{"formula": "Fe₃Ni", "sg": "P4/mmm, no. 123", "xc": "r²SCAN", "shortest Fe–Fe distance [angstrom]": 2.47, "Fe–Ni nearest-neighbor distance [angstrom]": 2.47}
{"formula": "Ca2ScPt3Ge4", "sg": "P-4m2", "xc": "r²SCAN", "Pt–Ge nearest-neighbor distance [angstrom]": 2.48, "Sc–Ge nearest-neighbor distance [angstrom]": 2.69, "Ca–Ge nearest-neighbor distance [angstrom]": 3.19}
{"formula": "Zr₅AuSb₃", "sg": "P6₃/mcm, no. 193", "xc": "r²SCAN", "Zr–Au nearest-neighbor distance [angstrom]": 2.82, "shortest Zr–Zr distance [angstrom]": 2.94, "Zr–Sb nearest-neighbor distance [angstrom]": 2.97}
{"formula": "Sc₅CSe₄", "sg": "I4/mmm, no. 139", "xc": "r²SCAN", "Sc–C nearest-neighbor distance [angstrom]": 2.14, "Sc–Se nearest-neighbor distance [angstrom]": 2.67}
{"formula": "Ca₂RuZn₆", "sg": "P3̄m1, no. 164", "xc": "r²SCAN", "Ru–Zn nearest-neighbor distance [angstrom]": 2.56, "Ca–Zn nearest-neighbor distance [angstrom]": 3.04}
{"formula": "ordered CsRb₀.₅K₀.₅TeO₃", "sg": "P3̄m1, no. 164", "xc": "r²SCAN", "Te–O nearest-neighbor distance [angstrom]": 1.86, "K–O nearest-neighbor distance [angstrom]": 2.74, "Rb–O nearest-neighbor distance [angstrom]": 2.97, "Cs–O nearest-neighbor distance [angstrom]": 3.29}
{"formula": "BaCeInBr₆", "sg": "P3̄1c, no. 163", "xc": "r²SCAN+U", "Ce–Br nearest-neighbor distance [angstrom]": 2.93, "Ba–Br nearest-neighbor distance [angstrom]": 3.23, "In–Br nearest-neighbor distance [angstrom]": 3.33}
{"formula": "K₃Sc(PO₄)₂", "sg": "P3̄, no. 147", "xc": "r²SCAN", "P–O nearest-neighbor distance [angstrom]": 1.51, "Sc–O nearest-neighbor distance [angstrom]": 2.08, "K–O nearest-neighbor distance [angstrom]": 2.62}